Calculated properties

Compound	Space group	Functional	Bulk modulus B_0 [GPa]
V₂Co₂Zn	#127	r2SCAN	205
Mn2Fe3Ga3	Pmmm	r2SCAN	121
C5H8ClN3	C2/m	r2SCAN+rVV10	16
Y₈PtAs₃Se₄	#166	r2SCAN	75